Calculated properties

We ran r2SCAN+U+rVV10 on V(C4O4)(OH)·3H2O (P-1) and found that its Curie Weiss temperature is 30 K.
We ran DFT-r2SCAN on IrZnRa2O6 (Fm-3m) and found that its Curie Weiss temperature is -266 K.